Calculated properties

Q: What does PET-OMat-S (machine-learned potential) give for intermetallic VPdPt in Fddd?
A: The unit cell volume is 699.0 Å³ and the number of atoms in the cell is 48.

Task: estimate the DFT-r2SCAN result for InAu2Sb (indium gold antimonide) in Pm.
Answer: unit cell volume 88.36 Å³, number of formula units Z 1 and volume per atom 22.09 Å³